Formula  Space group  Case  Theory  Remark  Result
SrGa  C2/m, No. 12  -  PET-OMAD-S (machine-learned potential)  -  highest zone-centre vibration of the computed cell 238.7 cm⁻¹
ordered Hf$_{1.5}$Ti$_{1.5}$In  C222, No. 21  -  HISS  -  highest zone-centre vibration of the computed cell 256.8 cm⁻¹; energy of mixing from Ti3In and Hf3In in the I4/mmm structure 28.87 meV/atom
MnNi  Pmmn, No. 59  -  MACE-MPA-0 (machine-learned potential)  -  highest zone-centre vibration of the computed cell 232.9 cm⁻¹
Na3LiCu4S4  C2/m  -  HSE  -  highest zone-centre vibration of the computed cell 337.2 cm⁻¹; energy of mixing from NaCuS and LiCuS in the P63/mmc structure 8.172 meV/atom
ordered CdSe$_{0.75}$S$_{0.25}$  Amm2, No. 38  -  GAM  -  highest zone-centre vibration of the computed cell 231.7 cm⁻¹; energy of mixing from CdS and CdSe in the P42/mnm structure 7.057 meV/atom
IrBiS  P2$_1$3, No. 198  -  HSE  -  highest zone-centre vibration of the computed cell 343.5 cm⁻¹
FeBe$_3$  P4/mmm, No. 123  +1.6% uniaxial strain along [110], other dimensions held  MACE-MPA-0 (machine-learned potential)  not the ground state  highest zone-centre vibration of the computed cell 572.2 cm⁻¹; energy relative to the unstrained cell 1.905 meV/atom; uniaxial stress, positive in tension 4.565 GPa
ordered K$_{0.5}$Na$_{1.5}$CuAs  Pm, No. 6  -  r²SCAN  -  highest zone-centre vibration of the computed cell 291.1 cm⁻¹; energy of mixing from Na2CuAs and K2CuAs in the Cmcm structure 24.13 meV/atom